When L10 iron palladium is calculated with PBEsol, the total magnetic moment is 3.25 μB/formula unit.

We ran r2SCAN+rVV10 on SbS in P-3m1 and found that its magnetic moment is 0.00 μB/formula unit.

We ran r2SCAN on CsCr2Se4 in P2/m (remark: the magnetic order is undecided) and found that its total spin moment is 5.29 μB per formula unit.

We ran r2SCAN on Sn3GaRh2 in Cmmm and found that its magnetic moment is 0.00 μB per formula unit.

When InAgSi2As4 in I-4 is calculated with r2SCAN+rVV10, the net moment per formula unit is 0.00 μB.

When Fe2GeN4 in Fd-3m is calculated with PBE (remark: another spin order may be lower), the net moment is 3.99 μB per formula unit.

We ran r2SCAN+U on SnCoZnF6 in P312 and found that its total magnetic moment is 0.00 μB/formula unit.

We ran r2SCAN on Al3OsNb2 in P6_3/mmc and found that its total magnetic moment per formula unit is 0.00 μB.

When In2Ag2SiS6 in Cc is calculated with r2SCAN+rVV10, the net moment is 0.00 μB/formula unit.

We ran r2SCAN on Tc3Si2 in I4/mmm and found that its magnetic moment is 0.00 μB/formula unit.

When bismuth tellurium iodide in P3m1 is calculated with PBE, the magnetic moment per formula unit is 0.00 μB.

When Y2Ge2O7 in P21/m is calculated with r2SCAN, the net moment is 0.00 μB per formula unit.